Simulation summary

[DFT (r2SCAN)] TiW2Ir9 in P4/mmm: resistivity times mean free path along worst axis = 15.4 ×10⁻¹⁶ Ω m²
[hybrid DFT (HSE06)] cubic Ca3GeO5 in P-43m, cubic: computed smallest direct gap = 4.154 eV
[DFT (r2SCAN)] tetragonal Mn2CoPd9 in P4/mmm, tetragonal (remark: metallic, and in good metals electrons carry most of the heat): bulk over shear modulus = 2.84, longitudinal sound speed = 4.80 km/s, transverse sound speed = 2.35 km/s, mean sound speed = 2.64 km/s, Debye temperature = 321 K, minimum lattice thermal conductivity = 0.88 W/(m K)
[CHGNet 0.3.0+D3(BJ) (machine-learned potential)] Sn2S3Se in P-1, +1.6% biaxial strain in the (100) plane, other dimensions held: lowest optical phonon at the zone centre (negative if imaginary) = 47.38 cm⁻¹
[r2SCAN+rVV10] La4Sb2N2S in C2/m: states at the Fermi level = 0.11 per eV per atom
[r2SCAN+U] monoclinic SrCo3(P2O7)2 in P21/c, monoclinic, at a temperature of 300 K: lattice thermal conductivity within one 100 nm grain (a) = 2.3 W/(m K), lattice thermal conductivity within one 100 nm grain (b) = 2.1 W/(m K), lattice thermal conductivity within one 100 nm grain (c) = 2.4 W/(m K)
[r2SCAN+U+rVV10] triclinic FeSb2O3Br2 in P-1, triclinic: largest spin moment within a sphere = 3.41 μB
[RPBE] rocksalt NaI: elastic constant C33 = 22.1 GPa, elastic constant C44 = 6.9 GPa, elastic constant C66 = 6.9 GPa; vs expt.: C44 7.26 GPa (NaCl type, single crystal)
[r2SCAN + spin-orbit coupling] hexagonal Fe3GaAs in P-6m2, hexagonal: orbital moments (spins along a, As) = 0.002 μB
[hybrid DFT (HSE06)] rhombohedral NaLi2AsBr6 in R3, rhombohedral: computed band gap = 3.90 eV
[DFT (r2SCAN)] monoclinic K2GaF5 in C2/m, monoclinic: formation energy = -3.07 eV per atom
[DFT (r2SCAN)] tetragonal Y3Ag2Ga in P4/mmm, tetragonal: electrons per atom (filled shells, Y 4d) = 2.1, band centre from the Fermi level (filled shells, Y 4d) = -2.02 eV, electrons per atom (filled shells, Ag 4d) = 9.7, band centre from the Fermi level (filled shells, Ag 4d) = -5.26 eV, electrons per atom (filled shells, Ga 4s) = 1.2, band centre from the Fermi level (filled shells, Ga 4s) = -6.40 eV